Computed values

Crystal  Functional  Interfacial energy [J/m2]
Si (001) with a HfSi2 overlayer, with interfacial Al  r2SCAN  1.10
AlGaSb2 (001) with a Cr3Si overlayer  r2SCAN  2.07
α-Ga2O3 (0001) with an ErH2 overlayer  r2SCAN  -4.05
Ge (001) with a NbS overlayer  r2SCAN  0.31
AlN (000-1) with an Er5Ga3 overlayer  r2SCAN  0.90
AlN (0001) with a Rh2Ge overlayer  r2SCAN  2.15
PtGe on 6H-SiC(000-1)  r2SCAN  1.25
GaSb (001) with a Ga overlayer  r2SCAN  0.52
Ni2Ge on CdZnTe2(001)  r2SCAN  1.10
Si (001) with a RhGa overlayer  r2SCAN  0.53
β-Ga2O3 (-201) with a Hf2Ni overlayer  r2SCAN  -4.67
4H-SiC (0001) with a Mg5Ga2 overlayer  r2SCAN  1.33
Ge (001) with a RhGa overlayer  r2SCAN  0.73
Ga on GaP(001)  r2SCAN  0.77
CdSe (0001) with a Ni3Ge overlayer  r2SCAN  0.70
SiGe (110) with an Os overlayer  r2SCAN  1.25
InP (001) with an YSi overlayer  r2SCAN  -0.34
Au2Pb on 6H-SiC(0001)  r2SCAN  1.29
BAs (110) with a Ba overlayer  r2SCAN  -1.11
GaAs (001) with a NiAl overlayer  r2SCAN  1.28
InP (001) with an In overlayer  r2SCAN  0.39
InAlAs2 (001) with a Zr overlayer  r2SCAN  -1.14
BeAu on AlGaN2(10-10)  r2SCAN  0.74
GaAs (110) with a TaIr3 overlayer  r2SCAN  1.25